Calculated properties

DFT-r2SCAN run on Sr4Ag2N (I4/mmm) finished: strontium 4d density of states at the Fermi energy per eV per strontium atom = 0.44, silver 4d density of states at the Fermi energy per eV per silver atom = 0.014, nitrogen 2p density of states at the Fermi energy per eV per nitrogen atom = 0.15